Within r2SCAN, HfZrBiAs (hafnium zirconium bismuth arsenide) (space group #186) is found to have a total DOS at the Fermi energy calculated with SOC of 0.24 per eV per atom.
Au$_{3}$Zn [R1] was studied in r2SCAN, where its total DOS at the Fermi energy calculated with SOC equals 0.21 per eV per atom.
Within r2SCAN, Ti2Au6In (space group C2/m) is found to have a total DOS at the Fermi energy calculated with SOC of 0.36 per eV per atom.
Within r2SCAN, AuTi4N3 (space group P63/mmc) is found to have a total DOS at the Fermi energy calculated with SOC of 0.33 per eV per atom.
Within r2SCAN, Y2WMoSi2C (space group Cm) is found to have a total DOS at the Fermi energy calculated with SOC of 0.24 per eV per atom.
intermetallic Zr$_{4}$Ir (space group #87) was studied in r2SCAN, where its total DOS at the Fermi energy calculated with SOC equals 1.04 per eV per atom and its cohesive energy with SOC equals 6.14 eV per atom.
Within r2SCAN, Sr$_{2}$CaPdPt$_{6}$B$_{2}$ (space group #166) is found to have a total DOS at the Fermi energy calculated with SOC of 0.20 per eV per atom.
Sc2MgAu (space group P4/mmm) was studied in r2SCAN, where its total DOS at the Fermi energy calculated with SOC equals 0.76 per eV per atom.
Within r2SCAN, CoU$_{2}$S$_{5}$ (cobalt uranium sulfide) (space group #15) is found to have a total DOS at the Fermi energy calculated with SOC of 0.25 per eV per atom.
Within r²SCAN+rVV10, Nb$_{2}$VTe$_{4}$Se$_{2}$ (space group #156) is found to have a total DOS at the Fermi energy calculated with SOC of 0.42 per eV per atom.
Within r²SCAN+rVV10, Ca$_{6}$AuSb$_{2}$ (calcium gold antimonide) (space group #189) is found to have a total DOS at the Fermi energy calculated with SOC of 0.15 per eV per atom.
intermetallic Ca$_{3}$Cu$_{2}$Sn$_{3}$ (space group #63) was studied in r2SCAN, where its total DOS at the Fermi energy calculated with SOC equals 0.35 per eV per atom.